Calculated properties

When Cs3Au2I (space group Immm) is calculated with r2SCAN, the volume of the conventional unit cell (12 atoms) is 624.5 Å³.